DFT results

At the r²SCAN level, a neutral Pt vacancy (site 4 of 5) in Pt12Pd3Ga (P4/mmm) (32-atom cell) shows a mean outward shift of the defect site's first shell of neighbours of -0.045 Å and a largest shift of a host atom of 0.115 Å.
According to r²SCAN, a neutral Mg-on-Ca antisite (Mg_Ca) in CaMg2La (Fm-3m) (supercell size: 32 atoms) has a mean outward shift of the defect site's first shell of neighbours of -0.112 Å and a largest shift of a host atom of 0.112 Å.
At the r²SCAN level, a neutral Sr monovacancy (V_Sr) (12-fold site) in Ruddlesden-Popper Sr3Mn2O7 (supercell size: 48 atoms) (remark: not the ground state) shows a mean outward shift of the defect site's first shell of neighbours of 0.059 Å and a largest shift of a host atom of 0.067 Å.
At the r²SCAN level, a neutral N monovacancy (v_N) (site 4 of 6) in Hf3Zr2VN6 (P4mm) (supercell size: 48 atoms) (remark: not the ground state) shows a mean outward shift of the defect site's first shell of neighbours of 0.046 Å and a largest shift of a host atom of 0.097 Å.